DFT results

We ran r2SCAN+rVV10 on NaSn2I5 (I4/mcm) and found that its unit cell volume is 1160 Å³ and its number of formula units Z is 4. We ran SevenNet-l3i5 (machine-learned potential) on zinc-blende ZnTe and found that its unit cell volume (8 atoms) is 236.7 Å³. We ran r²SCAN on RuNiTi₂ (P4/mmm) and found that its unit cell volume is 55.92 Å³, its number of atoms in the cell is 4 and its volume per atom is 13.98 Å³. When Ag₃Ti₂ (I4/mmm) is calculated with MACE-MPA-0 (machine-learned potential), the conventional cell volume is 175.6 Å³ and the number of atoms in the cell is 10. We ran HSE on PbBaRaTeO₆ (P2₁/m) and found that its unit cell volume (20 atoms) is 329.2 Å³. We ran HISS on Au₄Pd₆LaBa (Immm) and found that its conventional cell volume (24 atoms) is 482.3 Å³. When SnGaNi₃S₂ (R3̄m) is calculated with r²SCAN, the cell volume (hexagonal axes) is 321.7 Å³ and the number of atoms in the cell is 21. We ran r²SCAN on Mo₇Ti (P4/mmm) and found that its unit cell volume (Z = 1) is 124.8 Å³ and its volume per atom is 15.60 Å³.